| Compound | Symmetry | Case | Functional | Remark | Result |
|---|---|---|---|---|---|
| Rb2CuTaSe4 | P-1, #2 | Zn_Cu center, 1 out of 4 | N12 | - | total magnetization of the cell 0.995 μB; maximum spin magnetic moment on a single atom 0.217 μB |
| YSc4N5 | R-3m, #166 | C_N center (site 1 of 3), 1 out of 15 | DFT-LDA | doubtful: the moment doesn't fit the electron count, so bands are partly filled on this k-mesh | total magnetization of the cell 0.686 μB; maximum spin magnetic moment on a single atom 0.344 μB |
| PtGeS2Se | C2/m, #12 | P_S center (2-fold site), P doping level: 8.33% | Hartree-Fock | - | total magnetization of the cell 1 μB; maximum spin magnetic moment on a single atom 0.421 μB |
| BaRuO4 | P2_1/c, #14 | S_O center (site 4 of 4), 1 out of 16 | DFT (PBEsol) | doubtful: the cell isn't fully relaxed | total magnetization of the cell 6 μB; maximum spin magnetic moment on a single atom 0.849 μB |
| fluorite-type americium dioxide | - | neutral V_Am center, 24-atom simulation cell | PBEsol+U | - | total magnetization of the cell 31 μB; maximum spin magnetic moment on a single atom 4.765 μB |
| y-YDS | - | B_Si center (site 1 of 2), 1 out of 8 | PBEsol+U | - | total magnetization of the cell 1 μB; maximum spin magnetic moment on a single atom 0.435 μB |
| ordered Cs0.25Rb0.25K0.5Cl | P2/m, #10 | neutral V_Cs center, 32-atom simulation cell | DFT (PBEsol) | - | total magnetization of the cell 0.990 μB; maximum spin magnetic moment on a single atom 0.130 μB |
| AgCu2VSe4 | P-42m, #111 | neutral Ag_V center, 32-atom simulation cell | DFT (PBEsol) | doubtful: the moment doesn't fit the electron count, so bands are partly filled on this k-mesh | total magnetization of the cell 0.924 μB; maximum spin magnetic moment on a single atom 0.081 μB |
| inverse Heusler Mn2CoSb | - | neutral Co_Mn center (next to 4 Mn and 4 Sb), 32-atom simulation cell | DFT (PBEsol) | doubtful | total magnetization of the cell 34.01 μB |
| CrGe2F6 | P-1 | neutral F vacancy (site 2 of 3), 36-atom cell | r2SCAN+rVV10 | - | total magnetization of the cell 15 μB; maximum spin magnetic moment on a single atom 3.322 μB |
| ordered ZnS0.6Te0.4 | R3m, #160 | P_S center (site 3 of 3), 1 out of 12 | r2SCAN+D3(BJ) | doubtful | total magnetization of the cell 0.003 μB; maximum spin magnetic moment on a single atom 0.000 μB |
| ilmenite-type ZnTiO3 | R-3 | Re substituting for Zn, 1 in 8 | r2SCAN meta-GGA | - | total magnetization of the cell 1 μB |
| Ga4Al3AsSb6 | P1 | neutral Ga vacancy (site 4 of 4), 42-atom cell | DFT (PBEsol) | doubtful: the moment doesn't fit the electron count, so bands are partly filled on this k-mesh | total magnetization of the cell 0.837 μB; maximum spin magnetic moment on a single atom 0.076 μB |
| KHgTlTe | F-43m | As substituting for Te, 1 in 8 | DFT (PBEsol) | - | total magnetization of the cell 1 μB; maximum spin magnetic moment on a single atom 0.214 μB |
| wolframite-type magnesium molybdate | - | Si_Mg center, Si doping level: 25% | DFT-LDA | doubtful: a missing or small moment may come from starting with too little spin, or none | total magnetization of the cell 0.001 μB; maximum spin magnetic moment on a single atom 0.000 μB |
| Ba3MnN3 | P6_3/m, #176 | Sr_Ba center, 1 out of 12 | GAM | doubtful | total magnetization of the cell 3.832 μB |
| InGa2Te3 | - | neutral Ga-on-Te antisite (site 6 of 6) in a sheet, 36-atom cell | DFT (PBEsol) | doubtful | total magnetization of the cell 0.500 μB; maximum spin magnetic moment on a single atom 0.057 μB |
| two-layer pseudowollastonite (calcium metasilicate) | - | Cu_Ca center (site 2 of 2), 1 out of 6 | r2SCAN meta-GGA | - | total magnetization of the cell 1 μB; maximum spin magnetic moment on a single atom 0.722 μB |
| Ni7Zn | Fm-3m, #225 | Pt_Ni center (next to 12 Ni), 1 out of 28 | optB86b-vdW | doubtful | total magnetization of the cell 12.69 μB |
| tellurium trioxide | R-3c, #167 | Li_Te center, 1 out of 8 | SCAN | - | total magnetization of the cell 5 μB; maximum spin magnetic moment on a single atom 0.628 μB |
| V3SnO8 | P1, #1 | Cr_V center (site 3 of 3), 1 out of 9 | SOGGA | - | total magnetization of the cell 10 μB; maximum spin magnetic moment on a single atom 2.750 μB |
| Cs2MnSnTe4 | P-1, #2 | Fe_Mn center, 1 out of 4 | r2SCAN meta-GGA | - | total magnetization of the cell 19 μB; maximum spin magnetic moment on a single atom 4.504 μB |
| hexagonal barium titanium oxide | P6_3/mmc, #194 | Sc_Ti center (site 1 of 2), 1 out of 6 | HSE06 hybrid DFT | - | total magnetization of the cell 1 μB; maximum spin magnetic moment on a single atom 0.142 μB |
| magnesium acetylide | P4_2/mnm, #136 | Re_Mg center, 1 out of 16 | DFT (PBEsol) | - | total magnetization of the cell 1 μB |
| Li2FeAlO4 | Pmn2_1, #31 | S_O center (site 2 of 3), 1 out of 16 | DFT-LDA | - | total magnetization of the cell 20 μB; maximum spin magnetic moment on a single atom 3.550 μB |
| coesite (silicon dioxide) | - | Ir_Si center (site 2 of 2), 1 out of 8 | MS-B86bl | - | total magnetization of the cell 1 μB; maximum spin magnetic moment on a single atom 0.620 μB |
| Co2B2O5 | P-1 | Cd substituting for Co (site 2 of 2), 1 in 8 | DFT (PBEsol) | - | total magnetization of the cell 21 μB; maximum spin magnetic moment on a single atom 2.532 μB |
| FeNbO4 | C2/m | S substituting for O (site 2 of 4), 1 in 24 | r2SCAN+rVV10 | not the ground state | total magnetization of the cell 30 μB; maximum spin magnetic moment on a single atom 4.039 μB |
| ilmenite-type nickel titanium oxide | - | Ga_Ti center, 1 out of 8 | GAM | not the ground state | total magnetization of the cell 17 μB; maximum spin magnetic moment on a single atom 1.563 μB |
| Ba2Sc2O5 | P4/mmm, #123 | Sr_Sc center, 1 out of 8 | r2SCAN meta-GGA | - | total magnetization of the cell 1.001 μB; maximum spin magnetic moment on a single atom 0.171 μB |
| delafossite LaCuO2 | R-3m, #166 | As_Cu center, 1 out of 8 | v2-sregTM | - | total magnetization of the cell 2.001 μB |
| MgScInS4 | Imma, #74 | Sb_S center (next to 1 In, 2 Mg and 1 Sc), 1 out of 16 | DFT-LDA | doubtful | total magnetization of the cell 0.088 μB; maximum spin magnetic moment on a single atom 0.024 μB |